Calculations on Mo2O8Zr (P-3m1, trigonal) with r2SCAN+rVV10 yield a cell volume of 167.9 Å³ and a number of formula units Z of 1.
Calculations on La2NaO6Ta (P2_1/c, monoclinic) with DFT-r2SCAN yield a unit-cell volume of 277.6 Å³, a number of atoms in the cell of 20 and a volume per atom of 13.88 Å³.
Calculations on AlZrTaC3 (C2/c) with DFT-PBE yield a conventional cell volume of 274.7 Å³ and a number of atoms in the cell of 24.
Calculations on InK2NaP2 (Ibam, orthorhombic) with r2SCAN+rVV10 yield a cell volume V (Z = 4) of 643.4 Å³ and a volume per atom of 26.81 Å³.
Calculations on CaIn3Sn3Zr (P4mm, tetragonal) with DFT-PBE yield a cell volume of 202.3 Å³ and a number of formula units Z of 1.
With DFT-r2SCAN, we obtain for CMn3Pt (P-4m2, tetragonal) a volume of the conventional unit cell of 62.55 Å³ and a number of formula units Z of 1.
Calculations on CuPt-type AsGa2Sb with PET-OMat-S (machine-learned potential) yield a unit cell volume (hexagonal axes, 12 atoms) of 322.9 Å³.
Calculations on Ru2TiW (P4/mmm, tetragonal) with WC yield a cell volume V of 57.60 Å³ and a number of formula units Z of 1.